DFT results

r2SCAN+rVV10 run on Sc5PbB8Bi in P3m1, no. 156 finished: net moment = 0.00 μB/formula unit
PBEsol run on HfFe2Ni3 in Imm2, no. 44 (remark: another spin order may be lower) finished: net moment = 5.23 μB/formula unit
r²SCAN run on Cu3Ga in P63/mmc finished: net moment = 0.00 μB/formula unit
r2SCAN+rVV10 run on LaAu3O6 in R-3m, no. 166 finished: net moment = 0.00 μB/formula unit